{"formula": "actinium phosphide (AcP)", "sg": "Fm-3m", "xc": "PBEsol, harmonic", "upper bound over lower bound of the lowest phononic bandgap from DFT-PBEsol (taken as 1 without a gap)": 1.09, "phonon zero-point energy (ZPE) with the PBEsol functional [meV per atom]": 26.7, "S_vib (298 K, PBEsol) [J/(mol K)]": 75.8}
{"formula": "orthorhombic strontium hafnate (SrHfO3)", "sg": "Pnma", "case": "element: Sr", "xc": "PBEsol, harmonic", "upper bound over lower bound of the lowest phononic bandgap from DFT-PBEsol (taken as 1 without a gap)": 1.14, "phonon zero-point energy (ZPE) with the PBEsol functional [meV per atom]": 54.5, "S_vib (298 K, PBEsol) [J/(mol K)]": 121.5, "PBEsol strontium phonon band center [cm^-1]": 130, "PBEsol average force constant of strontium [N/m]": 105, "DFT-PBEsol per-axis ⟨u²⟩^(1/2) of Sr at T = 0 K [angstrom]": 0.0414, "experiment": "standard entropy = 113 J/(mol K) (298 K)"}
{"formula": "HfTiMoB2", "sg": "Amm2", "xc": "PBEsol, harmonic", "upper bound over lower bound of the lowest phononic bandgap from DFT-PBEsol (taken as 1 without a gap)": 1.49, "phonon zero-point energy (ZPE) with the PBEsol functional [meV per atom]": 63.9, "S_vib (298 K, PBEsol) [J/(mol K)]": 100.5}
{"formula": "rutile SnO2", "sg": "P42/mnm", "xc": "PBEsol, harmonic", "upper bound over lower bound of the lowest phononic bandgap from DFT-PBEsol (taken as 1 without a gap)": 1.28, "phonon zero-point energy (ZPE) with the PBEsol functional [meV per atom]": 68.5, "S_vib (298 K, PBEsol) [J/(mol K)]": 55.8, "experiment": "standard entropy = 49.04 J/(mol K) (tetragonal, 298 K)"}
{"formula": "Li2RhP2", "sg": "P4/mbm", "xc": "PBEsol, harmonic", "upper bound over lower bound of the lowest phononic bandgap from DFT-PBEsol (taken as 1 without a gap)": 1.03, "phonon zero-point energy (ZPE) with the PBEsol functional [meV per atom]": 52.2, "S_vib (298 K, PBEsol) [J/(mol K)]": 110.5}
{"formula": "CsTlI4", "sg": "I-4", "case": "element: Cs", "xc": "PBEsol, harmonic", "upper bound over lower bound of the lowest phononic bandgap from DFT-PBEsol (taken as 1 without a gap)": 1.82, "phonon zero-point energy (ZPE) with the PBEsol functional [meV per atom]": 10.5, "S_vib (298 K, PBEsol) [J/(mol K)]": 397.2, "constant-volume heat capacity at 298 K (PBEsol, harmonic approximation) [J/(mol K)]": 148.2, "PBEsol cesium phonon band center [cm^-1]": 28}
{"formula": "LiMgPdAl", "sg": "F-43m", "xc": "PBEsol, harmonic", "upper bound over lower bound of the lowest phononic bandgap from DFT-PBEsol (taken as 1 without a gap)": 1.32, "phonon zero-point energy (ZPE) with the PBEsol functional [meV per atom]": 43.5, "S_vib (298 K, PBEsol) [J/(mol K)]": 106.8}
{"formula": "Li2TiWO6", "sg": "R3", "xc": "PBEsol, harmonic", "upper bound over lower bound of the lowest phononic bandgap from DFT-PBEsol (taken as 1 without a gap)": 1.11, "phonon zero-point energy (ZPE) with the PBEsol functional [meV per atom]": 70.4, "S_vib (298 K, PBEsol) [J/(mol K)]": 173, "constant-volume heat capacity at 298 K (PBEsol, harmonic approximation) [J/(mol K)]": 187}